{"compound": "Mg6Ag10In", "space_group": "P-31m", "method": "r2SCAN", "ρλ product along the least favorable axis [×10⁻¹⁶ Ω m²]": 12.0}
{"compound": "ScNi2Zn", "space_group": "P4/mmm, No. 123", "method": "HSE12", "average DOS within approximately ±0.4 eV of the Fermi level [states/eV per atom]": 0.223}
{"compound": "AcVO3", "space_group": "Pm-3m, No. 221", "method": "r2SCAN", "largest atomic magnetic moment [μB]": 1.37, "saturation magnetic polarisation Js [T]": 0.00, "spin polarization ratio at the Fermi energy (absolute value) [%]": 0.00, "min(E_non-FM) − EFM [meV per magnetic atom]": -85}
{"compound": "La2PdZn3Ga4", "space_group": "P-4m2, No. 115", "method": "r2SCAN", "volume-normalised absorption cross-section of a small spherical particle in water over 400–700 nm [μm²/μm³]": 17, "volume-normalised absorption cross-section of a small spherical particle in water over 700–1350 nm [μm²/μm³]": 5.5}
{"compound": "TiO2(110) [P4_2/mnm]/CdSiAs2(101) [I-42d] interface", "method": "r2SCAN+rVV10", "interface separation energy [J m⁻²]": 0.44, "closest atomic contact across the interface [Å]": 2.31, "interface dipole [eV]": 0.27}
{"compound": "Pd6Ga2S9", "space_group": "F222, No. 22", "method": "r2SCAN", "E_f [eV/atom]": -0.54}
{"compound": "Si3Ge(112) [P-4m2] [diamond structure (110)] with a DyH2(111) [Fm-3m] overlayer", "method": "r2SCAN+rVV10 with HSE06 band edges", "remark": "this method failed a lab check: a barrier's change between two metals on one substrate; 4f levels left out", "Ec − EF at the interface [eV]": 0.60, "EF − Ev at the interface [eV]": 0.22}
{"compound": "BaO(100) [Fm-3m] grown on ZrO2(110) [Fm-3m]", "method": "r2SCAN+rVV10 with HSE06 band edges", "band offset VBM(BaO) − VBM(ZrO2) [eV]": 0.45, "band offset CBM(BaO) − CBM(ZrO2) [eV]": -1.32}
{"compound": "alpha-Ga4GeO8", "space_group": "C2/m", "system": "(010) surface, ending in Ga4GeO8 over Ga4GeO8, from the bulk band edges", "method": "r2SCAN", "E_vac − E_CBM [eV]": 4.24}
{"compound": "BaSn2Te3", "space_group": "C2/c, No. 15", "method": "r2SCAN+rVV10", "first-neighbor distance r(Sn–Te) [Å]": 3.02, "first-neighbor distance r(Ba–Te) [Å]": 3.35}
{"compound": "C26H20O4", "space_group": "P-1", "method": "r2SCAN+rVV10", "first-neighbor distance r(C–H) [Å]": 1.08, "dNN(C–C) [Å]": 1.34, "first-neighbor distance r(C–O) [Å]": 1.36}
{"compound": "orthorhombic Pr2SiO4Te", "method": "r2SCAN", "vibrational Helmholtz free energy at 50 K [meV atom⁻¹]": 65, "vibrational Helmholtz free energy at 100 K [meV atom⁻¹]": 62, "vibrational Helmholtz free energy at 200 K [meV atom⁻¹]": 49, "vibrational Helmholtz free energy at 298 K [meV atom⁻¹]": 29, "vibrational Helmholtz free energy at 600 K [meV atom⁻¹]": -70, "vibrational Helmholtz free energy at 1000 K [meV atom⁻¹]": -256}
{"compound": "MgZnTi2O6", "space_group": "R3, No. 146", "method": "r2SCAN", "wavenumber of the most intense infrared band [cm⁻¹]": 534, "integrated molar absorption coefficient of the strongest IR band [km/mol]": 2755, "total infrared intensity [km/mol]": 11675, "frequency of the highest polar LO mode [cm⁻¹]": 791}
{"compound": "In2TeSe2", "space_group": "I4_1md, No. 109", "system": "(100) facet", "method": "r2SCAN", "surface energy σ [J m⁻²]": 0.38}
{"compound": "RbK2BAs2", "space_group": "C2/c, No. 15", "method": "r2SCAN+rVV10", "m*h (12° off [10−1]) [m₀]": 0.70, "effective hole mass parallel to b [m₀]": 1.3, "m*h (15° off [101]) [m₀]": 2.6}
{"compound": "V2Pd2C", "space_group": "R-3m, No. 166", "method": "r2SCAN", "net magnetic moment μ [Bohr magnetons per atom]": 0.07}
{"compound": "TiCu2", "space_group": "Cmcm, No. 63", "method": "PET-OMat-S (machine-learned potential)", "E_f [eV/atom]": -0.11}
{"compound": "AgV3O8", "space_group": "P-3m1, No. 164", "method": "r2SCAN", "ab-plane effective electron mass [m₀]": 1.2, "effective mass of electrons along the crystallographic c axis [m₀]": 3.4}
{"compound": "Mg2In", "space_group": "P-1, No. 2", "method": "r2SCAN", "remark": "metallic, and in good metals electrons carry most of the heat", "B/G": 2.38, "vl [km/s]": 4.18, "transverse speed of sound [km/s]": 2.17, "Debye velocity [km/s]": 2.43, "ΘD [K]": 256, "κph,min [W/m-K]": 0.60}
{"compound": "AgAlS2(110) [I-42d]/BaGeF6(11-20) [R-3m] interface", "method": "r2SCAN+rVV10", "interface separation energy [J m⁻²]": 0.28, "closest atomic contact across the interface [Å]": 1.85, "interface dipole [eV]": 1.20}
{"compound": "ZnBeTe2", "space_group": "Pmn21", "system": "Zn on Te's site, site 2a at 0 0.86 0.23, in the growth that favours it most", "method": "r2SCAN+rVV10 with HSE06 band edges", "E_form at the VBM (q = +2) [eV]": 2.04, "E_form at the VBM (q = +1) [eV]": 2.38, "E_form at the VBM (q = 0) [eV]": 3.18, "E_form at the VBM (q = -1) [eV]": 4.52, "E_form at the VBM (q = -2) [eV]": 6.30, "E_form at the VBM (q = -3) [eV]": 9.09}
{"compound": "alpha-P4S3", "space_group": "Pnma, No. 62", "measured": "formation enthalpy = -224.6 kJ/mol (298 K)", "method": "r2SCAN", "E_f [eV/atom]": -0.17}
{"compound": "C16H11BrN2O3", "space_group": "P-1", "method": "r2SCAN+rVV10", "electric field gradient (EFG) Vzz at bromine nuclei [×10²¹ V/m²]": 76.8, "ηQ(Br)": 0.09, "Br NQCC (absolute value) [MHz]": 574, "Br NQR frequency ν_NQR (highest line) [MHz]": 287}
{"compound": "RbTlGeSe3", "space_group": "C2/m, No. 12", "method": "r2SCAN+rVV10", "formation energy relative to the convex hull [meV atom⁻¹]": 0.0, "E_coh [eV/atom]": 3.30, "ρ [g cm⁻³]": 5.32, "E_form (SOC) [eV/atom]": -0.717}